Computed values

Calculations on Sc3CuZn2 (P4/mmm) with r²SCAN yield an absorption of a small sphere in water (400 to 700 nm) of 19 μm²/μm³ and an absorption of a small sphere in water (700 to 1350 nm) of 9.7 μm²/μm³. With r2SCAN+rVV10, we obtain for Nb2PdSe4S2 (C2/m) an electrons per atom (filled shells, Pd 4d) of 8.9, a band centre from the Fermi level (filled shells, Pd 4d) of -3.43 eV, an electrons per atom (filled shells, Nb 4d) of 4.0, an electrons per atom (filled shells, Se 4p) of 4.3, a band centre from the Fermi level (filled shells, Se 4p) of -3.14 eV and an electrons per atom (filled shells, S 3p) of 4.4. Calculations on Ni5PtAl2 (Pbam) with r²SCAN yield a site moments (Pt) of 0.09 μB. Calculations on In2WO7 (C2/c) with r2SCAN+rVV10 yield a formation energy of -1.83 eV/atom. Calculations on substitutional In on the Ge site at the GaAs/Ge(001) interface (incorporated dose: 0.78x10^14 at/cm2) with r²SCAN yield a segregation energy (from the interior of Ge) of -0.64 eV. With r2SCAN+rVV10 on a learned potential's paths, we obtain for V_Zn migration in ordered ZnTe0.75Se0.25 (P-43m, #215) (ion charge: 2, path: the easiest) a migration barrier of 1.15 eV. Calculations on the (120) surface of Cu2MnSiS4 (Pmn21) (ending in CuS over MnS and S) with r²SCAN yield a surface energy of 0.34 J/m2. With r2SCAN+rVV10, we obtain for Cd1 Mg1 Se1 Te1 (Cc, #9) a bulk over shear modulus of 3.16, a longitudinal sound speed of 3.73 km/s, a transverse sound speed of 1.76 km/s, a mean sound speed of 1.98 km/s, a Debye temperature of 189 K and a minimum lattice thermal conductivity of 0.41 W/(m K). With r2SCAN+rVV10, we obtain for Pa (101) on top of IrO2 (110) a work of separation of 6.65 J/m², a shortest distance across of 2.21 Å and a contact potential of -2.48 eV. Calculations on the (100) surface of ZnBe2S3 (Fdd2) (ending in S over ZnBe2S) with r²SCAN yield a surface energy of 0.61 J/m2. With r2SCAN+rVV10 with HSE06 band edges, we obtain for F-43m ZnS(100) on I41/a SrZnF4(001) a valence offset (film less substrate) of 4.67 eV and a conduction offset (film less substrate) of 0.421 eV. Calculations on In1 N1 Sc1 Zr2 (P4/mmm, #123) with r²SCAN yield a lattice constant a of 4.501 Å and a lattice constant c of 4.458 Å. Calculations on Al3 Au2 (P-3m1, #164) with HSE yield a formation energy of -0.34 eV/atom. Calculations on quaternary Heusler TiFeCoAl with HSE yield a computed least direct gap of 1.45 eV and a computed band gap with spin-orbit coupling of 1.44 eV. Calculations on CuB2O4 (P42/mnm) (double counting: following, bands: pbesol, kelvin: 600) with PBEsol+DMFT at 600 K yield a magnetic ions' share of the states at the poorer edge of the gap by DMFT, taken as 0 if there is no gap or a wide band sets it of 34 %. With r²SCAN, we obtain for O4 Pd1 Sb1 (I4_1md, #109) a log moment slope with log volume of 0.05 and a hydrostatic bulk modulus of 192 GPa. With r²SCAN, we obtain for Ir3 Mn1 V2 (Cmmm, #65) a colour CIELAB (L*) of 83, a colour CIELAB (a*) of 0.00, a colour CIELAB (b*) of 0.00 and a colour CIELAB (C*) of 0.00. Calculations on Ni2 P2 U1 (I4/mmm, #139) with r²SCAN yield a permittivity at 633 nm (ε1) of -2.3 and a permittivity at 633 nm (ε2) of 20. Calculations on Cu4 Fe3 (R3, #146) (under biaxial strain of +1.5% in the (10-10) plane) with r²SCAN yield a magnetic moment of 1.21 μB/atom. Calculations on iron(III) titanate (001) (Cmcm, #63) (terminated by Fe over O) with r2SCAN+U yield a surface energy of 1.15 J/m2. With r²SCAN, we obtain for the (100) surface of Cu (Fm-3m) (ending in Cu over Cu) a surface energy of 1.76 J/m2. Experimentally, the (100) surface of Cu (Fm-3m) has a surface energy of 1.7 J/m² (single crystal, (100) face, 300 K). With r2SCAN shifted to the HSE06 gap, we obtain for strontium silicofluoride (Fm-3m, #225) an onset of direct absorption at 10 per μm of 10.64 eV, a direct absorption at 589 nm of 0.00 per μm and an efficiency of an ideal solar cell 0.5 μm thick by direct absorption of 0.0 %. Calculations on B2 Ga1 N1 P2 (P3m1, #156) with HSE yield a computed band gap of 1.94 eV. Calculations on the 121Sb Mössbauer parameters of caesium antimony iodide (P6_3/mmc, #194) with r2SCAN+rVV10 yield an isomer shift against InSb (Sb) of -8.05 mm/s, a quadrupole coupling (Sb) of 1.60 mm/s, a field gradient Vzz (Sb) of -3.65 ×10²¹ V/m² and a field gradient's asymmetry (Sb) of 0.00. With r²SCAN, we obtain for Ag1 Nb3 (Cmmm, #65) a unscreened plasma energy of free electrons of 5.69 eV, a least unscreened plasma energy over polarisations of 4.20 eV, a lowest plasmon of 11.69 eV, a plasmonic quality −ε1/ε2 at 633 nm of 0.36, a sunlight absorbed by an opaque piece of 32 % and a daylight through a 10 nm film of 18 %. Calculations on Co1 Ga3 (P4_2/mnm, #136) with r²SCAN yield an electrons per atom (filled shells, Co 3d) of 8.0, a band centre from the Fermi level (filled shells, Co 3d) of -2.31 eV, an electrons per atom (filled shells, Ga 4s) of 1.1, a band centre from the Fermi level (filled shells, Ga 4s) of -6.72 eV, an electrons per atom (filled shells, Ga 4p) of 2.0 and a band centre from the Fermi level (filled shells, Ga 4p) of -4.42 eV. With r²SCAN, we obtain for Ba5 F1 Si3 (I4/mcm, #140) a bulk modulus of 30 GPa. Calculations on As3 C1 Te3 Y8 (R-3m, #166) with r2SCAN+rVV10 yield an interband ε2 (0.5 eV) of 16, an interband ε2 (0.75 eV) of 3.7, an interband ε2 (1 eV) of 5.1, an interband ε2 (1.25 eV) of 5.5, an interband ε2 (1.5 eV) of 5.6 and an interband ε2 (2 eV) of 4.2. Calculations on Mn5 O18 Te3 Zn4 (C2/c, #15) with r2SCAN+U yield an energy above hull of 24 meV/atom, a density of 5.64 g/cm³ and a formation energy with spin-orbit coupling of -1.673 eV/atom. With r²SCAN, we obtain for Cu2 Hf1 Mn1 S4 (I-42m, #121) (for T = 300 K) a cubic forces at classical thermal displacements percent of harmonic of 22, a four phonon percent of heat carrying phonons scattering of 31 and a tunnelling percent of conductivity of 4. Calculations on Co1 H6 La1 (R-3m, #166) with r2SCAN shifted to the HSE06 gap yield an onset of direct absorption at 1 per μm of 3.48 eV, a computed onset above band gap of 0.30 eV, an onset of direct absorption at 10 per μm of 3.81 eV, a direct absorption at 589 nm of 0.00 per μm and an efficiency of an ideal solar cell 0.5 μm thick by direct absorption of 1.2 %. With PET-MAD-S 1.6 (machine-learned potential), we obtain for Cd1 Se3 Te1 Zn3 (Pm, #6) a lowest optical phonon at the zone centre (negative if imaginary) of 47.23 cm⁻¹.